Computed values

crystal  space group  theory  remark  result
Ge3S5Te  P31m, trigonal  r2SCAN+rVV10  -  cell volume 193.3 Å³; number of formula units Z 1; volume per atom 21.48 Å³
NaEuTi2O6 (sodium europium titanium oxide)  P1, triclinic  r²SCAN  -  cell volume 242.0 Å³; number of atoms in the cell 20; volume per atom 12.10 Å³
ScTiCu4Al2  P4/mmm  HSE06  -  cell volume 113.6 Å³; number of formula units Z 1; volume per atom 14.20 Å³
Cr2RhPt intermetallic  Cmmm, orthorhombic  rev-vdW-DF2  not the ground state; doubtful  cell volume 103.8 Å³; number of atoms in the cell 8; volume per atom 12.98 Å³
GaTeBr  Pnnm  r2SCAN+D4  -  cell volume (12 atoms) 375.6 Å³
Fe3RuZn12 intermetallic  Amm2, orthorhombic  PET-OMat-S (machine-learned potential)  not the ground state  cell volume (Z = 2) 434.1 Å³; volume per atom 13.57 Å³
VW4S9Te  R3m, rhombohedral  r2SCAN+D3(BJ)  -  cell volume (hexagonal axes, 45 atoms) 830.1 Å³
Pd  Fd-3m, cubic  SevenNet-0 (machine-learned potential)  -  cell volume (24 atoms) 379.4 Å³
CuZnSTe  R3m, rhombohedral  r²SCAN  -  cell volume (hexagonal axes) 265.0 Å³; number of formula units Z 3; volume per atom 22.08 Å³
HfPt3Si4 (hafnium platinum silicide)  Pm, monoclinic  r²SCAN  -  cell volume (8 atoms) 128.4 Å³
Ba2AgO2Br2  I4/mmm  r2SCAN+rVV10  -  cell volume 316.1 Å³; number of formula units Z 2
L12 PdFe3  Pm-3m  r2SCAN+rVV10  -  cell volume (Z = 1) 51.50 Å³
Zr2AgAuZn4  Amm2  PBEsol  -  cell volume (Z = 2) 264.9 Å³
MgZnSe4  P21/c  r2SCAN+rVV10  -  cell volume 256.9 Å³; number of atoms in the cell 12
double perovskite Ba2DySbO6  -  MACE-MPA-0 (machine-learned potential)  -  cell volume 618.0 Å³; number of atoms in the cell 40; volume per atom 15.45 Å³
TiMo2 intermetallic  Cmcm, orthorhombic  PET-OMAD-S (machine-learned potential)  -  cell volume (Z = 4) 183.9 Å³; volume per atom 15.33 Å³
CsPbRuBr6 (cesium lead ruthenium bromide)  C2, monoclinic  r2SCAN+rVV10  -  cell volume (36 atoms) 1286 Å³
Fe2Pt3Co intermetallic  C2/m, monoclinic  PBEsol  -  cell volume (12 atoms) 159.7 Å³
NaSc2BiO6 (sodium scandium bismuth oxide)  R3, rhombohedral  SevenNet-0 (machine-learned potential)  -  cell volume (hexagonal axes, Z = 3) 394.9 Å³
La2Os3Zn intermetallic  P6_3/mmc, hexagonal  r²SCAN  -  cell volume 231.8 Å³; number of formula units Z 2
W5Ru3  Cmmm  r²SCAN  -  cell volume 242.2 Å³; number of formula units Z 2
Na10CuAgAs4  P2/m  PET-OMat-S (machine-learned potential)  -  cell volume 380.1 Å³; number of formula units Z 1
Cd2Zn6SeS5Te2  Cmm2  PBE  -  cell volume 775.3 Å³; number of formula units Z 2
Ba3TiO5 (barium titanium oxide)  I4/mcm, tetragonal  LDA  doubtful  cell volume 594.1 Å³; number of formula units Z 4
TlTeS  P1  r2SCAN+SOC  -  cell volume 190.0 Å³; number of atoms in the cell 6
MnSe (manganese selenide)  P6_3mc, hexagonal  PET-OMat-S+D3(BJ) (machine-learned potential)  not the ground state  cell volume (4 atoms) 99.74 Å³; volume per atom 24.94 Å³
Sr2InTaO6  Fm-3m  SevenNet-0+D3(BJ) (machine-learned potential)  -  cell volume (Z = 4) 554.0 Å³
Fe14CoIn  Cmmm  PET-OMat-S (machine-learned potential)  -  cell volume 387.0 Å³; number of formula units Z 2
NiCuAl2 intermetallic  P4/mmm, tetragonal  PBE  -  cell volume 50.43 Å³; number of formula units Z 1
Y3ZrSn2 intermetallic  P-4m2, tetragonal  r²SCAN  -  cell volume 165.9 Å³; number of formula units Z 1; volume per atom 27.65 Å³
AlB2As3  Imm2, orthorhombic  PET-OMAD-S (machine-learned potential)  -  cell volume (12 atoms) 196.1 Å³; volume per atom 16.34 Å³
Mg7Pd intermetallic  R-3m, rhombohedral  r²SCAN  -  cell volume (hexagonal axes, Z = 3) 481.2 Å³